Crystal	Symmetry	Method	Result
SrPb5Te6	C2/m, #12	HSE06 hybrid DFT	unit cell volume (Z = 2) 844.8 Å³
Zr2Ta3Ga2Ge2	P21/c, #14	r2SCAN meta-GGA	cell volume 314.6 Å³; number of formula units Z 2
Sr2GaSi3	Pmm2, #25	PET-OMAD-S (machine-learned potential)	cell volume V 135.5 Å³; number of atoms in the cell 6
monoclinic AgSbS2	C2/c, #15	r2SCAN+rVV10	unit cell volume 743.0 Å³; number of formula units Z 8; volume per atom 23.22 Å³